{"compound": "RuCd3Hg8Te12", "space_group": "#1", "method": "r2SCAN+rVV10", "conventional cell volume (Z = 1) [Å³]": 815.8, "volume per atom [Å³]": 33.99}
{"compound": "PbSnCs2Cl6", "space_group": "#123", "method": "GGA-PBEsol", "unit cell volume [Å³]": 344.9, "number of formula units Z": 1}
{"compound": "chalcopyrite CuGaSe2", "space_group": "I-42d", "method": "GGA-PBEsol", "unit-cell volume (16 atoms) [Å³]": 344.4}
{"compound": "GeSiCSn", "space_group": "#25", "method": "SevenNet-0 (machine-learned potential)", "remark": "doubtful: it relaxed to a cell whose proportions differ from the given one's by over 8%", "unit cell volume (Z = 1) [Å³]": 71.59}
{"compound": "TaBiCa2O6", "space_group": "#87", "method": "SevenNet-l3i5 (machine-learned potential)", "conventional cell volume [Å³]": 288.9, "number of atoms in the cell": 20}
{"compound": "AlBNP", "space_group": "#25", "method": "r²SCAN", "cell volume V [Å³]": 44.64, "number of atoms in the cell": 4}
{"compound": "AgPt2Sc4", "space_group": "#166", "method": "SevenNet-0 (machine-learned potential)", "volume of the unit cell (hexagonal axes, 21 atoms) [Å³]": 425.9, "volume per atom [Å³]": 20.28}
{"compound": "In4As3Sb", "space_group": "#8", "method": "PET-OMAD-S (machine-learned potential)", "unit cell volume [Å³]": 476.2, "number of formula units Z": 2}